## CaAg₂As₂ (No. 139)
r2SCAN results
lightness (L*): 69
CIELAB a* (+ red, − green): 2
CIE b*: -4
CIELAB chroma C*: 4

## WRhIr₂ (No. 38)
r2SCAN results
lightness (L*): 82
CIELAB a* (+ red, − green): -1
CIE b*: -2
CIELAB chroma C*: 2

## CoNiRh (Imm2)
r2SCAN results
lightness (L*): 86
CIELAB a* (+ red, − green): 0.00
CIE b*: 1
CIELAB chroma C*: 1

## Sr₂Rh₅Zn₅ (No. 47)
r2SCAN results
lightness (L*): 82
CIELAB a* (+ red, − green): -2
CIE b*: 6
CIELAB chroma C*: 6